Computed values

When MgZrNi2Sb2 in I-42d, No. 122 is calculated with r²SCAN, the ab-plane effective electron mass is 0.52 m_0 and the electron effective mass along c is 6.7 m_0.

We ran r²SCAN on K2HgNp3O12 in C2/m and found that its electron m* (∥ b) is 22 m_0.